First-principles data

SiGe2 (space group C2221) by DFT-HSE06 (remark: doubtful: it includes the strain energy of another functional's geometry) → energy of mixing from Ge and Si in the P43212 structure 24.89 meV/atom